Computed values

K2RbCl3 (space group I4/mmm, No. 139); PBEsol; conventional cell volume: 385.4 Å³; number of atoms in the cell: 12